Simulation summary

C12H12O4 [P21, no. 4]; r2SCAN+rVV10 shifted to the HSE06 gap; refractive index at 589 nm (along b) 1.62; refractive index at 589 nm (at 43° from a) 1.90; refractive index at 589 nm (at 33° from c) 2.41
Zn2AsI [I-42d]; r2SCAN+rVV10 shifted to the HSE06 gap; refractive index at 589 nm (across c) 2.86; refractive index at 589 nm (along c) 2.85
C18H14BrNO2S [P-1, no. 2]; r2SCAN+rVV10 shifted to the HSE06 gap; refractive index at 589 nm (at 20° from b) 1.64; refractive index at 589 nm (at 53° from c) 1.94; refractive index at 589 nm (at 30° from a) 2.17
Rb2NaLiO2 [Ibam]; r2SCAN+rVV10 shifted to the HSE06 gap; refractive index at 589 nm (along a) 1.80; refractive index at 589 nm (along b) 1.81; refractive index at 589 nm (along c) 1.78